SnPbSi2Te6 (space group No. 149) by rVV10 → unit cell volume 331.8 Å³, number of formula units Z 1
GdGaO3 (gadolinium orthogallate) (space group No. 221) by MACE-MPA-0 (machine-learned potential) → unit cell volume 57.34 Å³, number of atoms in the cell 5, volume per atom 11.47 Å³